[HSEsol] KMg4P3 [R-3m]: cell volume V (hexagonal axes, Z = 3) = 547.7 Å³, volume per atom = 22.82 Å³
[DFT-PBEsol] γ-TiAl [P4/mmm]: cell volume V (Z = 1) = 31.53 Å³
[DFT-HSE06] BSi2As [No. 122]: cell volume V = 257.7 Å³, number of atoms in the cell = 16
[DFT (LDA)] Ga2Se2S [No. 8]: cell volume V (20 atoms) = 425.6 Å³
[DFT-PBE] BaNa2S2 [P-3m1]: cell volume V (5 atoms) = 136.9 Å³
[DFT-PBE] Se2MoO9 [P-3m1]: cell volume V = 152.7 Å³, number of atoms in the cell = 12, volume per atom = 12.73 Å³
[r2SCAN+SOC] zinc-blende GaSb [F-43m]: cell volume V = 231.0 Å³, number of formula units Z = 4
[DFT-r2SCAN] lanthanum platinum phosphide LaPtP [No. 194]: cell volume V = 127.4 Å³, number of formula units Z = 2
[optB88-vdW] HfSnSe2Te2 [No. 12]: cell volume V (Z = 2) = 363.9 Å³
[DFT-PBEsol] HfSnCO [R3m]: cell volume V (hexagonal axes, Z = 3) = 198.8 Å³, volume per atom = 16.57 Å³
[DFT-PBEsol] PdCuAl2 intermetallic [No. 123]: cell volume V = 54.07 Å³, number of atoms in the cell = 4
[r2SCAN+D3(BJ)] GaTeI [P-1]: cell volume V = 213.2 Å³, number of formula units Z = 2
[PET-OMAD-S (machine-learned potential)] gallium aluminum phosphide Ga5AlP6 [No. 8]: cell volume V (Z = 2) = 484.2 Å³
[DFT-r2SCAN] Fe8Co3Ni intermetallic [No. 12]: cell volume V = 276.9 Å³, number of atoms in the cell = 24, volume per atom = 11.54 Å³
[DFT-PBE] CuSe2 [Pa-3]: cell volume V (Z = 4) = 235.0 Å³
[PBE+U] Cr3FeO6 [Cmc21]: cell volume V = 410.4 Å³, number of formula units Z = 4
[r2SCAN+rVV10] Ge2Si3 [No. 8]: cell volume V = 419.4 Å³, number of formula units Z = 4
[r2SCAN+rVV10] β-gold monoselenide: cell volume V = 187.4 Å³, number of atoms in the cell = 8
[HSE06+D3] PS2 [No. 12]: cell volume V (Z = 4) = 230.2 Å³, volume per atom = 19.18 Å³
[DFT-r2SCAN] zirconium tungsten oxide ZrW3O8 [No. 1]: cell volume V (Z = 1) = 126.7 Å³, volume per atom = 10.56 Å³
[AM05] lanthanum nickel phosphide LaNi2P2 [No. 139]: cell volume V (Z = 2) = 148.1 Å³
[revPBE+D3] uranium trisilicide [No. 221]: cell volume V = 61.20 Å³, number of atoms in the cell = 4
[r2SCAN+rVV10] LiPaSn2S5 [Cmc21]: cell volume V (Z = 4) = 878.4 Å³
[DFT-r2SCAN] B2 YAu [No. 221]: cell volume V = 46.05 Å³, number of formula units Z = 1